First-principles data

Task: estimate the DFT-HSE06 result for MgZn₂₆O₂₇ (F4̄3m).
Answer: volume of the conventional unit cell 2575 Å³ and number of formula units Z 4

Q: What does DFT-r2SCAN give for Ni3Ag2In (C2)?
A: The volume of the conventional unit cell (12 atoms) is 171.1 Å³.

Task: estimate the DFT (LDA) result for InAlPAs (Pmm2).
Answer: volume of the conventional unit cell 94.09 Å³ and number of formula units Z 1

Q: What does MACE-MPA-0 (machine-learned potential) give for Zr₄IrCu₃ (P4/mmm)?
A: The volume of the conventional unit cell is 141.2 Å³ and the number of atoms in the cell is 8.

Task: estimate the DFT-PBE result for Zn₃SSeTe (Imm2).
Answer: volume of the conventional unit cell 296.8 Å³, number of formula units Z 2 and volume per atom 24.73 Å³

Q: What does DFT-r2SCAN give for YMgIn (P6₃/mmc)?
A: The volume of the conventional unit cell is 149.8 Å³ and the number of atoms in the cell is 6.

Q: What does MACE-MPA-0 (machine-learned potential) give for CoAgAl₆ (P6̄m2)?
A: The volume of the conventional unit cell (Z = 1) is 126.9 Å³.

Task: estimate the SevenNet-l3i5 (machine-learned potential) result for Cs₂OsO₂F₄ (C2/m).
Answer: volume of the conventional unit cell 361.1 Å³, number of formula units Z 2 and volume per atom 20.06 Å³